DFT results

Al<sub>3</sub>IrZr<sub>3</sub> in Cmcm was studied in DFT-r2SCAN, where its color coordinate L* equals 76, its redness (a*) equals 0.00, its b* (CIELAB color) equals 6 and its CIE 1976 a,b chroma equals 6.

Cu<sub>3</sub>Pd<sub>12</sub>Ti in P4/mmm was studied in DFT-r2SCAN, where its average Bader charge of Ti equals 1.61 e, its average Bader charge of Pd equals -0.21 e and its average Bader charge of Cu equals 0.30 e.

IrPrSb in Pnma was studied in DFT-r2SCAN, where its ρ equals 11.03 g cm⁻³, its E<sub>compound</sub> − E<sub>competing</sub> phases equals 15 meV/atom and its electronic density of states at the Fermi level N(E<sub>F</sub>) equals 0.48 per eV per atom.

Within DFT-r2SCAN, Mg<sub>4</sub>SrGe<sub>3</sub> in P4/mmm is found to have a ρ of 3.701 g cm⁻³, a mean nearest-neighbour distance of 2.781 Å, an a of 4.538 Å, a unit cell dimension c of 8.776 Å and a Mg-site bond length averaged over the 4 nearest neighbours of 2.751 Å.

121Sb Mössbauer spectroscopy of Au<sub>9</sub>Ag<sub>2</sub>Sb in P4/mmm was studied in DFT-r2SCAN, where its Sb isomer shift relative to InSb equals -3.51 mm/s, its Sb quadrupole coupling constant equals -3.58 mm/s, its antimony electric field gradient (V<sub>zz</sub>) equals 8.17 ×10²¹ V/m² and its (V<sub>xx</sub> − V<sub>yy</sub>)/V<sub>zz</sub> at the Sb site equals 0.00.

AcTlGeS<sub>4</sub> in P2<sub>1</sub>/m was studied in r²SCAN+rVV10, where its number of electrons in occupied 4s states per Ge atom equals 1.1, its occupied Ge 4s band center relative to the valence band maximum equals -9.64 eV, its number of electrons in occupied 4p states per Ge atom equals 2.2, its number of electrons in occupied 3p states per S atom equals 4.6 and its occupied S 3p band center relative to the valence band maximum equals -1.79 eV.

Within DFT-r2SCAN, MgNi6ZnN2 in Fm-3m is found to have an average Bader charge of Mg of 1.58 e, an average Bader charge of Ni of 0.11 e, an average Bader charge of Zn of 0.28 e and an average Bader charge of N of -1.26 e.

Cu<sub>4</sub>LaSi<sub>2</sub> in Cmmm was studied in DFT-r2SCAN, where its interband part of Im ε(ω) at a photon energy of 3 eV equals 11 and its interband part of Im ε(ω) at a photon energy of 5 eV equals 7.9.

Al<sub>4</sub>Rh<sub>3</sub> in R-3m was studied in DFT-r2SCAN, where its spectral extent of optical hyperbolicity equals 0.00 eV and its interband ε<sub>2</sub> averaged over 800–2500 nm equals 25.

Within DFT-PBEsol, Y<sub>21</sub>Se<sub>12</sub>Cl<sub>2</sub> in P-3 (far pair) is found to have an electronic DOS in a window of about ±0.4 eV centered on the Fermi energy of 0.720 states/eV per atom and a pairwise interaction energy ΔE<sub>int</sub> (positive = repulsive) of 0.000 eV.

Within MS-PBEl, Ga<sub>4</sub>NAs<sub>2</sub>Sb in R3m (remark: doubtful: it includes the strain energy of another functional's geometry) is found to have an E<sub>form</sub> of -0.02 eV/atom.

VTi<sub>10</sub>Sb<sub>5</sub> in C2 was studied in DFT-r2SCAN, where its electronic DOS in a window of about ±0.4 eV centered on the Fermi energy equals 0.897 states/eV per atom.

Within r²SCAN shifted to the HSE06 gap, AgB<sub>4</sub>O<sub>6</sub>F in C2 is found to have a principal refractive index at 589 nm (axis nearly normal to the ab plane) of 1.51, a RI at 589 nm (along b) of 1.60 and a real part of the refractive index at 589 nm with the electric field 5° off the a axis of 1.61.

Rb2IrO2F4 in C2/m was studied in DFT-HSE06, where its maximum magnitude of the atomic-sphere moment μ(Ir) equals 0.31 μB and its maximum magnitude of the atomic-sphere moment μ(O) equals 0.22 μB.

Within r²SCAN+rVV10, C<sub>18</sub>H<sub>33</sub>N<sub>3</sub>O<sub>5</sub> in P1 is found to have a shear modulus of elasticity of 5.2 GPa, a Young modulus of 13.6 GPa, a Poisson ratio of 0.30, a ρ of 1.25 g cm⁻³, a bulk modulus of elasticity of 11.0 GPa and a universal anisotropy index A^U of 2.5.

Mn5V4O12 in C2/c was studied in DFT-HSE06, where its maximum magnitude of the atomic-sphere moment μ(Mn) equals 4.03 μB and its maximum magnitude of the atomic-sphere moment μ(V) equals 1.55 μB.